Simulation summary

Q: What does DFT-r2SCAN give for Li₃LuAs₂ [P-3m1]?
A: The electrons per atom (filled shells, Lu 5d) is 2.0, the electrons per atom (filled shells, Lu 4f) is 14, the band centre from the valence band top (filled shells, Lu 4f) is -5.44 eV, the electrons per atom (filled shells, As 4s) is 1.6, the band centre from the valence band top (filled shells, As 4s) is -10.77 eV and the electrons per atom (filled shells, As 4p) is 4.5.